First-principles data

| compound | symmetry | method | result |
|---|---|---|---|
| SrTlGaP2 | C2/m | SOGGA11 | unit cell volume (Z = 4) 514.4 Å³ |
| SnGeSeTe | R3m | HSE | unit cell volume (hexagonal axes) 332.5 Å³; number of formula units Z 3 |
| hexagonal Ni4PdSr | P-6m2, no. 187 | PET-OMat-S (machine-learned potential) | unit cell volume (Z = 1) 92.49 Å³ |
| cubic TlCaNaSi | F-43m, no. 216 | r²SCAN | unit cell volume 394.9 Å³; number of atoms in the cell 16; volume per atom 24.68 Å³ |
| InGa | C2/m | r²SCAN | unit cell volume 181.0 Å³; number of formula units Z 4; volume per atom 22.62 Å³ |
| orthorhombic Cd3STe2 | Imm2, no. 44 | GGA-PBEsol | unit cell volume (12 atoms) 369.9 Å³ |
| tetragonal ZnAuAgSiTe4 | I-4, no. 82 | GGA-PBEsol | unit cell volume 463.0 Å³; number of atoms in the cell 16 |
| tetragonal AlRh2Mg2 | I4/mmm, no. 139 | r²SCAN | unit cell volume (Z = 2) 153.4 Å³ |
| orthorhombic OsRuLu4 | Cmmm, no. 65 | r²SCAN | unit cell volume 275.4 Å³; number of atoms in the cell 12 |
| hexagonal Zn3Ag2Ba | P6/mmm, no. 191 | r²SCAN | unit cell volume (Z = 1) 126.4 Å³ |
| pyrite-type NiS2 | Pa-3, no. 205 | MACE-MPA-0 (a learned potential that was trained on PBE), at its own relaxed structure and not DFT's | unit cell volume (Z = 4) 176.9 Å³ |
| Ag4WO5 | I4/m | GGA-PBEsol | unit cell volume 266.9 Å³; number of formula units Z 2 |